* otavite (cadmium(II) carbonate): PET-OMAD-S (machine-learned potential) unit-cell volume (hexagonal axes, Z = 6) 343.0 Å³
* In3GaSb4 (space group #156): PET-OMAD-S (machine-learned potential) conventional cell volume 264.6 Å³, number of atoms in the cell 8
* ScInN2 (space group #8): RPBE unit-cell volume 377.8 Å³, number of atoms in the cell 24
* Ba2Cd3O5 (space group #71): r2SCAN unit-cell volume (Z = 2) 327.6 Å³
* TiGa2 (space group #141): PET-MAD-S 1.6 (machine-learned potential) conventional cell volume 370.6 Å³, number of atoms in the cell 24
* Sr2AgAuCu2Si4 (space group #21): MS1 volume of the conventional unit cell 370.7 Å³, number of formula units Z 2
* LiSrAs (space group #62): r2SCAN volume of the conventional unit cell (Z = 4) 278.4 Å³
* Y2Co2SiC (space group #71): r2SCAN conventional cell volume (12 atoms) 198.0 Å³
* Hf2NbB6 (space group #191): r²SCAN-L cell volume (Z = 1) 86.96 Å³
* LaCoCuAl5 (space group #44): r2SCAN unit-cell volume (Z = 2) 275.5 Å³
* Ca2MnTiO6 (space group #14): r²SCAN+U volume of the unit cell (Z = 2) 214.6 Å³
* In2PBr (space group #187): LDA unit cell volume (8 atoms) 266.1 Å³, volume per atom 33.26 Å³
* CaAgAl4 (space group #216): LDA unit cell volume 447.3 Å³, number of formula units Z 4
* Zr2SnHfO8 (space group #121): r2SCAN unit cell volume (24 atoms) 272.0 Å³, volume per atom 11.33 Å³
* Pb4CGe3 (space group P3m1): LDA unit cell volume (Z = 1) 205.2 Å³
* La2GaAlO6 (space group #87): MACE-MPA-0 (machine-learned potential) volume of the unit cell 232.2 Å³, number of atoms in the cell 20
* Ca3Ni2As3 (space group #63): r2SCAN unit cell volume (32 atoms) 629.1 Å³, volume per atom 19.66 Å³
* AuCu3-type ScIn3 (space group Pm-3m): WC unit cell volume 88.38 Å³, number of formula units Z 1
* ZrS2O6 (space group #164): optPBE-vdW volume of the unit cell 138.1 Å³, number of formula units Z 1
* C24H24MnN6O4 (space group #2): r²SCAN+rVV10 cell volume 521.0 Å³, number of atoms in the cell 59, volume per atom 8.830 Å³
* CsRbMg2P2 (space group #99): PBEsol cell volume V 163.8 Å³, number of atoms in the cell 6
* SnGe2SSe2 (space group #44): SOGGA11 (remark: doubtful: it relaxed to a cell whose proportions differ from the given one's by over 8%) volume of the unit cell 259.2 Å³, number of atoms in the cell 12
* CdMoN2 (space group P63mc): PET-OMat-S (machine-learned potential) unit cell volume 97.38 Å³, number of atoms in the cell 8
* K4MgF6 (space group #167): r²SCAN+rVV10 cell volume (hexagonal axes) 1056 Å³, number of formula units Z 6, volume per atom 16.00 Å³
* KBiRu2O6 (space group Imm2): r2SCAN unit cell volume (Z = 2) 242.5 Å³
* LiBi2SbO6 (space group #146): PBEsol cell volume V (hexagonal axes) 394.8 Å³, number of atoms in the cell 30
* SrIrGe2As (space group #107): r2SCAN unit cell volume 203.8 Å³, number of atoms in the cell 10
* Al2VO5 (space group #63): r2SCAN unit-cell volume (Z = 4) 320.9 Å³, volume per atom 10.03 Å³
* Cu3AsSe4 (space group #42): PBEsol unit cell volume 673.8 Å³, number of formula units Z 4
* sodium rhenate(VII) (NaReO4) (space group #88): PBEsol+U unit-cell volume (24 atoms) 326.5 Å³
* Mn2Pt3Cu (space group #123): PBEsol volume of the conventional unit cell 81.86 Å³, number of atoms in the cell 6
* yttrium indate (YInO3) (space group #8): r2SCAN conventional cell volume (30 atoms) 392.6 Å³, volume per atom 13.09 Å³